First-principles data

Q: What does DFT-r2SCAN give for B$_2$CrNb (Amm2, no. 38)?
A: The hull distance is 97 meV atom⁻¹, the crystal binding energy relative to isolated atoms is 6.12 eV/atom, the density of states at the Fermi level is 0.51 per eV per atom, the γ$_{band}$ is 4.76 mJ/(mol K²) and the density is 6.99 g/cm³.

Q: What does PBEsol+DMFT give for HfMoP (P$\bar{6}$2m, no. 189) (constrained to the HfTiP lattice)?
A: The Sommerfeld parameter γ is 2.892 mJ/(mol K²).

Task: estimate the r2SCAN, harmonic result for HfN$_6$Zr$_5$ (C2/m, no. 12).
Answer: r2SCAN ratio of the top to the bottom of the first phonon gap (1 if gapless) 1.96, zero-point energy (ZPE) calculated with r2SCAN 60.8 meV atom⁻¹ and r²SCAN-calculated S$_{vib}$ at 298 K 241 J/(mol K)

Q: What does r2SCAN+rVV10 give for ordered Sn$_{0.5}$Ge$_{0.5}$Se$_2$ (P$\bar{4}$2c, no. 112)?
A: The C$_V$,m at 50 K is 30.9 J/(mol K), the C$_V$,m at 100 K is 51.3 J/(mol K), the C$_V$,m at 200 K is 66.6 J/(mol K), the C$_V$,m at 298 K is 70.8 J/(mol K), the C$_V$,m at 600 K is 73.8 J/(mol K) and the C$_V$,m at 1000 K is 74.4 J/(mol K).

Task: estimate the DFT-r2SCAN result for Ho2InGe2 (P4/mbm).
Answer: hull distance 5 meV atom⁻¹, density of states at the Fermi level 0.44 per eV per atom, γ$_{band}$ 5.20 mJ/(mol K²) and density 8.79 g/cm³

Q: What does DFT-r2SCAN give for YScAg2Ge2 (P3m1)?
A: The hull distance is 58 meV atom⁻¹, the crystal binding energy relative to isolated atoms is 4.21 eV/atom, the density of states at the Fermi level is 0.12 per eV per atom, the γ$_{band}$ is 1.68 mJ/(mol K²) and the density is 6.88 g/cm³.

Q: What does DFT-r2SCAN give for Ge$_4$NbNi$_2$Zr (P4mm, no. 99)?
A: The hull distance is 39 meV atom⁻¹, the crystal binding energy relative to isolated atoms is 5.10 eV/atom, the density of states at the Fermi level is 0.34 per eV per atom, the γ$_{band}$ is 6.32 mJ/(mol K²) and the density is 7.93 g/cm³.

Q: What does r2SCAN, harmonic give for MgO$_3$Sn (R3c, no. 161)?
A: The r2SCAN ratio of the top to the bottom of the first phonon gap (1 if gapless) is 1.16, the zero-point energy (ZPE) calculated with r2SCAN is 71.7 meV atom⁻¹ and the r²SCAN-calculated S$_{vib}$ at 298 K is 80.5 J/(mol K).

Task: estimate the DFT-r2SCAN result for B2 BeCo.
Answer: hull distance 4 meV atom⁻¹, crystal binding energy relative to isolated atoms 4.44 eV/atom, density of states at the Fermi level 0.85 per eV per atom, γ$_{band}$ 4.00 mJ/(mol K²) and density 6.62 g/cm³
When BeCo (Pm-3m) is measured, the density is 6.307 g/cm³ (X-ray density).

Task: estimate the DFT-r2SCAN result for Co$_2$GaNb (P6$_3$/mmc, no. 194).
Answer: hull distance 122 meV atom⁻¹, crystal binding energy relative to isolated atoms 4.90 eV/atom, density of states at the Fermi level 0.27 per eV per atom, γ$_{band}$ 2.52 mJ/(mol K²) and density 8.55 g/cm³

Task: estimate the DFT-r2SCAN result for Ca$_3$Ge$_5$ (P$\bar{6}$2m, no. 189).
Answer: hull distance 55 meV atom⁻¹, crystal binding energy relative to isolated atoms 3.76 eV/atom, density of states at the Fermi level 0.36 per eV per atom, γ$_{band}$ 6.88 mJ/(mol K²) and density 4.27 g/cm³

Q: What does PET-OMAD-S (machine-learned potential) give for As$_2$ScY (R$\bar{3}$m, no. 166)?
A: The third-law entropy at 298.15 K is 127.88 J/(mol K).

Task: estimate the DFT-r2SCAN result for MgRhRuZr (P4mm, no. 99).
Answer: hull distance 51 meV atom⁻¹, crystal binding energy relative to isolated atoms 5.38 eV/atom, density of states at the Fermi level 0.43 per eV per atom, γ$_{band}$ 4.08 mJ/(mol K²) and density 8.20 g/cm³

Task: estimate the PBEsol+DMFT result for AlFe$_7$ (Fm$\bar{3}$m, no. 225) (constrained to the Ni$_7$Al lattice).
Answer: Sommerfeld parameter γ 96.56 mJ/(mol K²)

Task: estimate the DFT-r2SCAN result for S$_3$SnSr (Pnma, no. 62).
Answer: C$_V$,m at 50 K 33.0 J/(mol K), C$_V$,m at 100 K 73.0 J/(mol K), C$_V$,m at 200 K 106.0 J/(mol K), C$_V$,m at 298 K 115.5 J/(mol K), C$_V$,m at 600 K 122.5 J/(mol K) and C$_V$,m at 1000 K 124.0 J/(mol K)

Q: What does PBEsol+DMFT at 600 K give for CaNi3GeO8 (R-3m) (double counting: following, bands: pbesol, kelvin: 600)?
A: The DMFT magnetic-ion character of the band-edge states (lesser of the two edge values, 0 if there is no gap or a broad band defines it) is 0.00 % and the electronic heat capacity coefficient by DMFT is 68 mJ/(mol K²).

Q: What does PBEsol+DMFT give for MoVS2Se2 (P3m1)?
A: The Sommerfeld parameter γ is 13.914 mJ/(mol K²).

Q: What does DFT-r2SCAN give for AuMgMn$_2$N (P4/mmm, no. 123)?
A: The hull distance is 29 meV atom⁻¹, the crystal binding energy relative to isolated atoms is 3.84 eV/atom, the density of states at the Fermi level is 0.35 per eV per atom, the γ$_{band}$ is 4.15 mJ/(mol K²), the density is 8.31 g/cm³ and the heat of formation with spin-orbit effects included is -0.576 eV/atom.

Task: estimate the DFT-r2SCAN result for InIr$_3$Sc$_2$ (P$\bar{3}$m1, no. 164).
Answer: hull distance 1 meV atom⁻¹, crystal binding energy relative to isolated atoms 6.17 eV/atom, density of states at the Fermi level 0.07 per eV per atom, γ$_{band}$ 1.02 mJ/(mol K²), density 13.08 g/cm³ and heat of formation with spin-orbit effects included -0.842 eV/atom

Q: What does PET-MAD, harmonic, at constant volume, on a structure that the potential relaxed and DFT didn't give for Ge$_3$Sb$_4$ (P2$_1$/m, no. 11)?
A: The lattice specific heat C$_v$ at 298 K (harmonic phonons, ML potential) is 166.6 J/(mol K).

Task: estimate the DFT-r2SCAN result for Ce$_2$Fe$_{12}$P$_7$ (P$\bar{6}$, no. 174).
Answer: hull distance 38 meV atom⁻¹, crystal binding energy relative to isolated atoms 4.71 eV/atom, density of states at the Fermi level 0.25 per eV per atom, γ$_{band}$ 12.4 mJ/(mol K²) and density 7.40 g/cm³

Q: What does DFT-r2SCAN give for Sr2MnO3S (P4/nmm)?
A: The hull distance is 121 meV atom⁻¹, the crystal binding energy relative to isolated atoms is 5.08 eV/atom, the density of states at the Fermi level is 0.14 per eV per atom, the γ$_{band}$ is 2.31 mJ/(mol K²) and the density is 4.92 g/cm³.

Task: estimate the r2SCAN+rVV10 result for S$_2$SmTl (R$\bar{3}$m, no. 166).
Answer: C$_V$,m at 50 K 40.8 J/(mol K), C$_V$,m at 100 K 69.2 J/(mol K), C$_V$,m at 200 K 89.6 J/(mol K), C$_V$,m at 298 K 94.8 J/(mol K), C$_V$,m at 600 K 98.4 J/(mol K) and C$_V$,m at 1000 K 99.2 J/(mol K)

Q: What does PBEsol+DMFT give for CrB-type BMn ((001) plane strained biaxially by +2%)?
A: The Sommerfeld parameter γ is 19.820 mJ/(mol K²).
As measured, unstrained BMn (Pnma) has a Sommerfeld coefficient of 5.48 mJ/(mol K²).

Task: estimate the PBEsol+DMFT result for W2Nb2SSe7 (P3m1).
Answer: Sommerfeld parameter γ 15.89 mJ/(mol K²)

Task: estimate the DFT-r2SCAN result for Ca$_3$Ga$_3$GePd$_2$ (P$\bar{6}$2m, no. 189).
Answer: hull distance 117 meV atom⁻¹, crystal binding energy relative to isolated atoms 3.61 eV/atom, density of states at the Fermi level 0.29 per eV per atom, γ$_{band}$ 6.21 mJ/(mol K²) and density 5.56 g/cm³

Q: What does PBEsol+DMFT give for ordered Ta$_{0.5}$Nb$_{0.5}$C (P$\bar{6}$m2, no. 187) (at 10 GPa)?
A: The Sommerfeld parameter γ is 1.692 mJ/(mol K²).

Q: What does DFT-r2SCAN give for Ta3Nb3Rh2 (R32)?
A: The hull distance is 1 meV atom⁻¹, the crystal binding energy relative to isolated atoms is 7.10 eV/atom, the density of states at the Fermi level is 0.45 per eV per atom, the γ$_{band}$ is 8.40 mJ/(mol K²), the density is 12.53 g/cm³ and the heat of formation with spin-orbit effects included is -0.344 eV/atom.

Q: What does DFT-r2SCAN give for AgCa$_3$O$_4$ (Pm$\bar{3}$m, no. 221)?
A: The hull distance is 8 meV atom⁻¹, the crystal binding energy relative to isolated atoms is 5.03 eV/atom, the density of states at the Fermi level is 0.16 per eV per atom, the γ$_{band}$ is 3.12 mJ/(mol K²) and the density is 4.54 g/cm³.

Q: What does DFT-r2SCAN give for B$_4$BaRh$_4$ (P4$_2$/n, no. 86)?
A: The hull distance is 55 meV atom⁻¹, the crystal binding energy relative to isolated atoms is 5.86 eV/atom, the density of states at the Fermi level is 0.52 per eV per atom, the γ$_{band}$ is 10.98 mJ/(mol K²) and the density is 8.28 g/cm³.

Task: estimate the PBEsol+DMFT result for Co$_5$Cu$_4$ (I4/mmm, no. 139).
Answer: Sommerfeld parameter γ 242.46 mJ/(mol K²)

Task: estimate the DFT-r2SCAN result for Mg$_3$MnN$_4$ (Pmn2$_1$, no. 31).
Answer: vibrational entropy at 50 K 4.0 J/(mol K), vibrational entropy at 100 K 21.6 J/(mol K), vibrational entropy at 200 K 72.8 J/(mol K), vibrational entropy at 298 K 122.4 J/(mol K), vibrational entropy at 600 K 236.8 J/(mol K) and vibrational entropy at 1000 K 332.8 J/(mol K)